Computed values

PdRh2NiMn4 (space group No. 139) was studied in DFT (r2SCAN), where its ρ equals 8.83 g cm⁻³, its decomposition energy (negative if stable) equals 23 meV atom⁻¹, its E_coh per atom equals 4.48 eV per atom and its N(EF) equals 0.27 per eV per atom.
Within DFT (PBEsol), BeHg2S2Se (space group P3m1) is found to have a calculated bandgap of 0.0 eV.